DFT results

- Nb6ZnTe (space group Pm-3, #200): r²SCAN with the coupling to phonons r2SCAN Sommerfeld coefficient 37.43 mJ/(mol K²)
- MgAl3 (space group Pm-3m): r²SCAN with the coupling to phonons r2SCAN Sommerfeld coefficient 4.48 mJ/(mol K²)
- ScTiTc2 (space group Fm-3m, #225): r²SCAN with the coupling to phonons r2SCAN Sommerfeld coefficient 14.61 mJ/(mol K²)
- Zr2TiTc2 (space group I4/mmm, #139): r²SCAN with the coupling to phonons r2SCAN Sommerfeld coefficient 38.77 mJ/(mol K²)
- Ba2ZrNb4O9 (space group P4/mmm, #123): r²SCAN with the coupling to phonons r2SCAN Sommerfeld coefficient 7.03 mJ/(mol K²)
- PbNbS2 (space group P-6m2): r²SCAN with the coupling to phonons r2SCAN Sommerfeld coefficient 3.70 mJ/(mol K²)
- Pd3Cd (space group I4/mmm, #139): r²SCAN with the coupling to phonons r2SCAN Sommerfeld coefficient 5.99 mJ/(mol K²)
- delta-YH2: r²SCAN with the coupling to phonons r2SCAN Sommerfeld coefficient 1.98 mJ/(mol K²)
- AcAgSn (space group P63/mmc, #194): r²SCAN with the coupling to phonons r2SCAN Sommerfeld coefficient 0.98 mJ/(mol K²)
- LiPdCuGe (space group F-43m, #216): r²SCAN with the coupling to phonons r2SCAN Sommerfeld coefficient 5.29 mJ/(mol K²)
- LaPdSi3 (space group I4mm, #107): r²SCAN with the coupling to phonons r2SCAN Sommerfeld coefficient 4.06 mJ/(mol K²)
- YNb4TcRu4 (space group P4/m): r²SCAN with the coupling to phonons r2SCAN Sommerfeld coefficient 24.70 mJ/(mol K²)